Calculated properties

| Crystal | Symmetry | Method | Remark | Result |
|---|---|---|---|---|
| ScSe | R3m | r2SCAN | - | total spin moment per formula unit 0.00 μB |
| TiPt2Se4Te2 | P-3m1 | rVV10 | - | total spin moment 0.30 μB/formula unit |
| Ti5VAg8 | No. 65 | PBEsol | not the ground state | total magnetic moment 1.97 μB/formula unit |
| RaOs2O6 | P63/mcm | r2SCAN | the magnetic order is undecided | total spin moment per formula unit 0.00 μB |
| CrMn2Ni | No. 225 | AM05 | doubtful; another spin order may be lower | magnetic moment 4.95 μB/formula unit |
| LiGdO2 | No. 14 | r2SCAN | - | total magnetic moment per formula unit 0.00 μB |
| CuNbVO6 | No. 1 | BEEF-vdW | another spin order may be lower | total spin moment per formula unit 1.00 μB |
| KLiMnTe2 | No. 119 | r2SCAN+rVV10 | - | total spin moment per formula unit 0.00 μB |
| InS | No. 12 | rev-vdW-DF2 | - | magnetic moment 0.00 μB/formula unit |
| Cu3Co9O16 | No. 81 | r2SCAN+U | - | M_tot per f.u. 2.00 Bohr magnetons |
| W5RuCd | No. 129 | r2SCAN | - | net moment 0.00 μB/formula unit |
| ScGaHfO5 | No. 62 | r2SCAN | - | magnetic moment 0.00 μB per formula unit |
| LaCo2AlO5 | No. 15 | r2SCAN+U | the magnetic order is undecided | net magnetic moment 0.00 μB/formula unit |
| Nb5Te2S2 | C2/m | r2SCAN+rVV10 | - | total spin moment 0.00 μB per formula unit |
| La3MgGaS7 | No. 173 | HSE06 | - | total moment μ_tot 0.00 μB per formula unit |
| K3CuIn4Se8 | No. 4 | r2SCAN+rVV10 | - | magnetic moment 0.00 μB per formula unit |